Calculated properties

Pd₂Sc₂O₇ [Fd3̄m, No. 227], T/K = 300 / DFT-r2SCAN / wavenumber below which modes carry 50% of the heat in a polycrystal with 100 nm grains: 99 cm^-1 / wavenumber below which modes carry 90% of the heat in a polycrystal with 100 nm grains: 250 cm^-1
ThNF [R-3m], at 600 K / DFT-r2SCAN / wavenumber below which modes carry 50% of the heat in a polycrystal with 100 nm grains: 81 cm^-1 / wavenumber below which modes carry 90% of the heat in a polycrystal with 100 nm grains: 266 cm^-1
ullmannite-type IrSbSe [P213], at 600 K / DFT-r2SCAN / wavenumber below which modes carry 50% of the heat in a polycrystal with 100 nm grains: 68 cm^-1 / wavenumber below which modes carry 90% of the heat in a polycrystal with 100 nm grains: 131 cm^-1
CsErP₂O₇ [P2₁/c, No. 14], T/K = 300 / DFT-r2SCAN / wavenumber below which modes carry 90% of the heat in a polycrystal with 100 nm grains: 365 cm^-1
Sr₂Cu(PO₄)₂ [C2/m, No. 12], T/K = 300 / DFT-r2SCAN / wavenumber below which modes carry 50% of the heat in a polycrystal with 100 nm grains: 72 cm^-1 / wavenumber below which modes carry 90% of the heat in a polycrystal with 100 nm grains: 247 cm^-1
SrSiF [R3̄m, No. 166], T/K = 300 / DFT-r2SCAN / wavenumber below which modes carry 50% of the heat in a polycrystal with 100 nm grains: 92 cm^-1 / wavenumber below which modes carry 90% of the heat in a polycrystal with 100 nm grains: 210 cm^-1
LuYO₂(O₂) [Cm, No. 8], T/K = 600 / DFT-r2SCAN / wavenumber below which modes carry 50% of the heat in a polycrystal with 100 nm grains: 94 cm^-1 / wavenumber below which modes carry 90% of the heat in a polycrystal with 100 nm grains: 230 cm^-1
CsGdMnSe₃ [Cmcm, No. 63], T/K = 300 / r²SCAN+rVV10 / wavenumber below which modes carry 50% of the heat in a polycrystal with 100 nm grains: 50 cm^-1 / wavenumber below which modes carry 90% of the heat in a polycrystal with 100 nm grains: 140 cm^-1
Mg30CdZnO32 [P4/mmm], at 300 K / DFT-r2SCAN / wavenumber below which modes carry 50% of the heat in a polycrystal with 100 nm grains: 187 cm^-1 / wavenumber below which modes carry 90% of the heat in a polycrystal with 100 nm grains: 370 cm^-1
NaAlMo2O8 [C2/c], at 300 K / DFT-r2SCAN / wavenumber below which modes carry 50% of the heat in a polycrystal with 100 nm grains: 79 cm^-1 / wavenumber below which modes carry 90% of the heat in a polycrystal with 100 nm grains: 346 cm^-1
SrSnSi₃O₉ [P6̄c2, No. 188], T/K = 300 / DFT-r2SCAN / wavenumber below which modes carry 50% of the heat in a polycrystal with 100 nm grains: 83 cm^-1 / wavenumber below which modes carry 90% of the heat in a polycrystal with 100 nm grains: 320 cm^-1
Sc₂Te₃ [Fddd, No. 70], T/K = 600 / r²SCAN+rVV10 / wavenumber below which modes carry 50% of the heat in a polycrystal with 100 nm grains: 40 cm^-1 / wavenumber below which modes carry 90% of the heat in a polycrystal with 100 nm grains: 110 cm^-1
La₄MnSi₃O₁₃ [P6₃, No. 173], T/K = 300 / r²SCAN+U / wavenumber below which modes carry 50% of the heat in a polycrystal with 100 nm grains: 55 cm^-1 / wavenumber below which modes carry 90% of the heat in a polycrystal with 100 nm grains: 198 cm^-1
Er₂S₃ [Pnma, No. 62], T/K = 300 / DFT-r2SCAN / wavenumber below which modes carry 50% of the heat in a polycrystal with 100 nm grains: 65 cm^-1 / wavenumber below which modes carry 90% of the heat in a polycrystal with 100 nm grains: 130 cm^-1
AgScP2O7 [C2], at 600 K / DFT-r2SCAN / wavenumber below which modes carry 50% of the heat in a polycrystal with 100 nm grains: 123 cm^-1 / wavenumber below which modes carry 90% of the heat in a polycrystal with 100 nm grains: 522 cm^-1
AgAl5Se8 [P-42m], at 300 K / r²SCAN+rVV10 / wavenumber below which modes carry 50% of the heat in a polycrystal with 100 nm grains: 64 cm^-1 / wavenumber below which modes carry 90% of the heat in a polycrystal with 100 nm grains: 161 cm^-1